Li4SeO5 (C2/c) / r²SCAN / unit-cell volume: 384.0 Å³ / number of formula units Z: 4
B2 Cr1 W1 (#38) / PET-OMat-S (machine-learned potential) / unit-cell volume (8 atoms): 76.17 Å³
Cd1 S1 Se1 Zn1 (#8) / vdW-DF / unit-cell volume: 427.0 Å³ / number of formula units Z: 4
Pt1 S1 Sb1 (#198) / r²SCAN / unit-cell volume (Z = 4): 243.5 Å³ / volume per atom: 20.29 Å³
Co3 Ni1 Si4 Ti4 (#6) / GGA-PBEsol / unit-cell volume: 152.1 Å³ / number of formula units Z: 1
Ba1 Na1 O6 Sc1 W1 (#216) / GGA-PBEsol / unit-cell volume (40 atoms): 519.0 Å³
Ba2Ag3Ga (Pmm2) / MACE-MPA-0 (machine-learned potential) / unit-cell volume: 181.4 Å³ / number of formula units Z: 1
Y2O2Se (yttrium oxyselenide) (#139) / HSE / unit-cell volume: 175.6 Å³ / number of atoms in the cell: 10 / volume per atom: 17.56 Å³
F6 Na1 Rb2 Rh1 (#225) / MS1 / unit-cell volume: 627.6 Å³ / number of formula units Z: 4 / volume per atom: 15.69 Å³
Hf1 O6 Sr2 Ti1 (#87) / MACE-MPA-0 (machine-learned potential) / unit-cell volume: 261.7 Å³ / number of formula units Z: 2
F8 Mg1 Na6 (#225) / r²SCAN / unit-cell volume (60 atoms): 765.6 Å³
Ir1 Nb6 Rh1 (#200) / LDA / unit-cell volume: 131.0 Å³ / number of atoms in the cell: 8 / volume per atom: 16.38 Å³
rock-salt sodium hydride / r²SCAN+rVV10 / unit-cell volume (8 atoms): 109.0 Å³
O8 Si1 Sn3 (#143) / r²SCAN / unit-cell volume: 258.1 Å³ / number of atoms in the cell: 12
Ga1 O6 Y3 (#11) / r²SCAN / unit-cell volume (20 atoms): 260.0 Å³
Br12 Li1 Mn5 (#12) / r²SCAN+U+rVV10 / unit-cell volume: 948.2 Å³ / number of atoms in the cell: 36
tilasite (CaMgAsO4F) / SevenNet-0 (machine-learned potential) / unit-cell volume (32 atoms): 407.6 Å³
Ga2 Ge1 In2 Lu3 Ni1 (#38) / PET-OMat-S (machine-learned potential) / unit-cell volume (Z = 2): 362.6 Å³
Ga1 Nb2 Ti1 (#123) / PET-OMat-S (machine-learned potential) / unit-cell volume (Z = 1): 68.42 Å³
KN3 (potassium azide) (#166) / r²SCAN+rVV10 / unit-cell volume (hexagonal axes, 12 atoms): 192.5 Å³ / volume per atom: 16.04 Å³
ScTaRu2 (Fm-3m) / r²SCAN / unit-cell volume: 253.4 Å³ / number of formula units Z: 4 / volume per atom: 15.84 Å³
Ba1 Bi4 Pb4 S2 Sr3 (#38) / SevenNet-l3i5 (machine-learned potential) / unit-cell volume (28 atoms): 1068 Å³
C2 U1 V1 (#62) / r²SCAN / unit-cell volume: 190.2 Å³ / number of formula units Z: 4
Pb5 Pt6 Sn1 (#155) / PET-MAD-S 1.6 (machine-learned potential) / unit-cell volume (hexagonal axes): 797.8 Å³ / number of formula units Z: 3 / volume per atom: 22.16 Å³